DFT results

Compound & Symmetry & Case & Method & Remark & Result \\
\hline
LiPt2CdGa2 & P-3m1 & - & DFT-r2SCAN & - & interband ε$_{2}$ at 0.5 eV 62; interband ε$_{2}$ at 0.75 eV 35; interband ε$_{2}$ at 1 eV 27; interband ε$_{2}$ at 1.25 eV 26; interband ε$_{2}$ at 1.5 eV 24; interband ε$_{2}$ at 2 eV 12 \\
GaInCa$_{2}$ & No. 123 & - & DFT-r2SCAN & - & wavelength of the reflectance dip 480 nm; reflectance at the dip minimum 47 % \\
InLaF$_{6}$ & No. 225 & ε$_{biax}$ = +2% in the (001) plane, all other strains zero & DFT-PBEsol & - & softest optical mode frequency at q = 0 (negative if unstable) 59.37 cm^-1; direction-averaged optical dielectric constant 2.070; long-wavelength refractive index n$_{∞}$ averaged over polarisation directions 1.439; Δn (n$_{e}$ − n$_{o}$) -0.001 \\
NiTiSrAs$_{2}$ & No. 5 & - & DFT-PBEsol & - & electronic DOS in a window of about ±0.4 eV centered on the Fermi energy 0.658 states/eV per atom; spin polarisation near the Fermi level 0.14 %; max. atomic spin moment m$_{s}$ 0.041 μB; E − E(I$\bar{4}$m2 ordering) 93.95 meV per atom \\
P$\bar{4}$m2 AlInAs$_{2}$(112) [zincblende (110)] grown on I$\bar{4}$2d copper aluminum ditelluride (110), fit 2 & - & - & r²SCAN+rVV10 with HSE06 band edges & not checked against measurements & hole barrier from AlInAs$_{2}$ into CuAlTe$_{2}$ -0.16 eV; electron barrier from CuAlTe$_{2}$ into AlInAs$_{2}$ -0.88 eV \\
UMn$_{2}$Rb$_{2}$S$_{6}$ & No. 12 & - & r²SCAN+rVV10 & - & magnetisation μ$_{0M}$ 0.41 T; Fermi-level spin polarization 100 % \\
SnPdMg$_{3}$ & No. 51 & - & DFT-r2SCAN & - & spectral reflectance R(λ) at 450 nm 71 %; spectral reflectance R(λ) at 550 nm 69 %; spectral reflectance R(λ) at 633 nm 69 %; spectral reflectance R(λ) at 650 nm 69 % \\
(001) KPrS$_{2}$O$_{8}$ surface & No. 2 & O-terminated, with SO and O beneath, from the bulk band edges & DFT-r2SCAN & 4f levels left out & surface ionization potential 8.57 eV \\